HSE predicts that phase III thallium mononitrate has a smallest HSE06 direct gap between the first and second conduction bands near the band edge (up to 5 eV) of 0.00 eV.